Computed values

Within strained cells' stresses (r²SCAN+rVV10), ordered Mg0.5Cd0.5SnP2 [I-4] is found to have a longitudinal modulus used as AMSET input of 106 GPa.
Within r2SCAN, TiZr2C2 [Immm] ((001)-plane biaxial strain: +3%, cell clamped out of plane) is found to have a ⟨dNN⟩ of 2.257 Å, a shortest bond length from Ti to its first coordination sphere of 2.255 Å and a distance from Ti to its farthest first-shell neighbor of 2.255 Å.